Calculated properties

Sr2Pt4Ge3Bi [P-4m2] by r²SCAN => width of hyperbolic range 0.00 eV, mean interband ε2 from 800 to 2500 nm 34
AuIn2Ga [R3m] by r²SCAN => width of hyperbolic range 0.00 eV, mean interband ε2 from 800 to 2500 nm 56
SrPdPtSn2 intermetallic [P4/nmm] by r²SCAN => width of hyperbolic range 0.00 eV, mean interband ε2 from 800 to 2500 nm 36
AuAlBi intermetallic [P4/nmm] by r²SCAN => width of hyperbolic range 0.00 eV, mean interband ε2 from 800 to 2500 nm 47
Zn5GaAl2 [Immm] by r²SCAN => width of hyperbolic range 0.00 eV, mean interband ε2 from 800 to 2500 nm 86
Ni5Si3 [C2/c] by r²SCAN => width of hyperbolic range 0.00 eV, mean interband ε2 from 800 to 2500 nm 39
SrPt2AlSn intermetallic [P4/nmm] by r²SCAN => width of hyperbolic range 0.00 eV, mean interband ε2 from 800 to 2500 nm 35
CaMgAuAl [Amm2] by r²SCAN => width of hyperbolic range 0.00 eV, mean interband ε2 from 800 to 2500 nm 35
YScPdGa intermetallic [Amm2] by r²SCAN => width of hyperbolic range 0.00 eV, mean interband ε2 from 800 to 2500 nm 36
strontium nickel silver phosphide (Sr2NiAgP2) [P-6m2] by r²SCAN => width of hyperbolic range 0.48 eV, mean interband ε2 from 800 to 2500 nm 10
HfZrMoRh intermetallic [P4mm] by r²SCAN => width of hyperbolic range 0.00 eV, mean interband ε2 from 800 to 2500 nm 49
Sn4AsTe2S [P2/m] by r2SCAN+rVV10 => width of hyperbolic range 0.00 eV, mean interband ε2 from 800 to 2500 nm 24
iridium platinum germanide (IrPtGe4) [I4_1/amd] by r²SCAN => width of hyperbolic range 0.00 eV, mean interband ε2 from 800 to 2500 nm 36
LaPd2Zn2 intermetallic [C2/m] by r²SCAN => width of hyperbolic range 0.00 eV, mean interband ε2 from 800 to 2500 nm 37
TiNb4Mo3 intermetallic [Pmmm] by r²SCAN => width of hyperbolic range 0.00 eV, mean interband ε2 from 800 to 2500 nm 54
CaAuAl intermetallic [Pnma] by r²SCAN => width of hyperbolic range 0.00 eV, mean interband ε2 from 800 to 2500 nm 41
Zr4RhCu3 intermetallic [R-3m] by r²SCAN => width of hyperbolic range 0.00 eV, mean interband ε2 from 800 to 2500 nm 51
cobalt palladium selenide (Co2PdSe4) [C2/m] by r²SCAN => width of hyperbolic range 0.00 eV, mean interband ε2 from 800 to 2500 nm 26
Mg2Ti4CN [P-3m1] by r²SCAN => width of hyperbolic range 0.00 eV, mean interband ε2 from 800 to 2500 nm 26
MgNi4Al3 intermetallic [P4/mmm] by r²SCAN => width of hyperbolic range 0.00 eV, mean interband ε2 from 800 to 2500 nm 20
La2In3Sn3 intermetallic [Pmmm] by r²SCAN => width of hyperbolic range 0.00 eV, mean interband ε2 from 800 to 2500 nm 51
Ba4PdAu3 intermetallic [Pmm2] by r²SCAN => width of hyperbolic range 0.00 eV, mean interband ε2 from 800 to 2500 nm 15
lanthanum platinum aluminum silicide (LaPt2AlSi) [P4/nmm] by r²SCAN => width of hyperbolic range 0.00 eV, mean interband ε2 from 800 to 2500 nm 35
Ba4PtCu3 [Pmm2] by r²SCAN => width of hyperbolic range 0.00 eV, mean interband ε2 from 800 to 2500 nm 20